Simulation summary

Aluminum-site silicon in Al2SbAs [I-42d] (optimal growth conditions for forming the defect) was studied in r2SCAN+rVV10 with HSE06 band edges, where its formation energy E_f of the defect with charge +1 for a Fermi level at the top of the valence band equals -0.03 eV, its formation energy E_f of the defect with charge -1 for a Fermi level at the top of the valence band equals 3.37 eV and its formation energy E_f of the defect with charge -2 for a Fermi level at the top of the valence band equals 5.85 eV.
Within HSE06, scandium-site zirconium in KSc2F7 [Cmmm] is found to have a (0/+1) donor level above the valence band of 7.33 eV and a (0/+1) donor level below the conduction band of 1.02 eV.
Within r2SCAN+rVV10, C10H9CuN3O6PV [P-1] is found to have an electron mass 4° off the a-axis of 7.7 m_0 and an effective mass of electrons at an angle of 4° to the normal of the ab plane of 36 m_0.
Within HSE06, Ti2IrCo5 [Amm2] is found to have a density of states within about 0.2 eV of the Fermi energy of 0.638 states/eV per atom.
Rb3Li2MgF9 [P-3m1] was studied in HSE06, where its calculated band-gap energy equals 0.00 eV.
the MgTe(110) surface [F-43m] was studied in r2SCAN+rVV10, where its surface ionization potential (IP) equals 6.11 eV.
Interstitial Ag in GeSb(PO4)3 [R-3] was studied in r2SCAN, where its change in total cell magnetisation on addition of one silver atom equals 0.00 Bohr magnetons.
ScAgSe2 [R-3m] was studied in RPA@r2SCAN, where its heat of formation equals -1.23 eV/atom.